Simulation summary

## Pd-Pt-Al compound Pd2PtAl3 (space group P4/mmm)
DFT (r2SCAN) results
energy width ΔE of the hyperbolic window: 0.00 eV
absorptive part ε2 of the interband dielectric function averaged from 800 to 2500 nm: 6.9

## Zn-Ga-Al compound ZnGa12Al6 (space group R-3)
DFT (r2SCAN) results
energy width ΔE of the hyperbolic window: 0.00 eV
absorptive part ε2 of the interband dielectric function averaged from 800 to 2500 nm: 97

## HfN (hafnium nitride) (space group P63/mmc)
DFT (r2SCAN) results
energy width ΔE of the hyperbolic window: 0.35 eV
absorptive part ε2 of the interband dielectric function averaged from 800 to 2500 nm: 5.4

## Ge5AsTe4 (space group I4/mmm)
r²SCAN+rVV10 results
energy width ΔE of the hyperbolic window: 0.09 eV
absorptive part ε2 of the interband dielectric function averaged from 800 to 2500 nm: 54

## Sc-Mg-Al compound Sc6MgAl5 (space group Cmmm)
DFT (r2SCAN) results
energy width ΔE of the hyperbolic window: 0.00 eV
absorptive part ε2 of the interband dielectric function averaged from 800 to 2500 nm: 19

## LaAuAs (lanthanum gold arsenide) (space group P3m1)
DFT (r2SCAN) results
energy width ΔE of the hyperbolic window: 0.00 eV
absorptive part ε2 of the interband dielectric function averaged from 800 to 2500 nm: 8.6

## PtAu2Zn6 (space group Fmmm)
DFT (r2SCAN) results
energy width ΔE of the hyperbolic window: 0.00 eV
absorptive part ε2 of the interband dielectric function averaged from 800 to 2500 nm: 43

## Cu-Ag compound Cu3Ag (space group Cmmm)
DFT (r2SCAN) results
energy width ΔE of the hyperbolic window: 0.00 eV
absorptive part ε2 of the interband dielectric function averaged from 800 to 2500 nm: 2.2

## Pd-Cu-Zn compound PdCu2Zn6 (space group P-62m)
DFT (r2SCAN) results
energy width ΔE of the hyperbolic window: 0.00 eV
absorptive part ε2 of the interband dielectric function averaged from 800 to 2500 nm: 35

## Ca2Cu4GeSi (space group P-3m1)
DFT (r2SCAN) results
energy width ΔE of the hyperbolic window: 0.27 eV
absorptive part ε2 of the interband dielectric function averaged from 800 to 2500 nm: 13

## Ni2Ga2Ge (space group P-3m1)
DFT (r2SCAN) results
energy width ΔE of the hyperbolic window: 0.00 eV
absorptive part ε2 of the interband dielectric function averaged from 800 to 2500 nm: 26

## BaSrRh2Sn2 (space group P4mm)
DFT (r2SCAN) results
energy width ΔE of the hyperbolic window: 0.00 eV
absorptive part ε2 of the interband dielectric function averaged from 800 to 2500 nm: 16